Calculated properties

With PBE0, we obtain for triclinic Bi₂AsPSe₈ (No. 1) a computed Eg of 1.54 eV.